First-principles data

Q: What does DFT (PBEsol) give for GeLi₉Si₂ (Immm, No. 71) (remark: doubtful)?
A: The mean distance from Ge to its 8 nearest neighbours is 2.676 Å.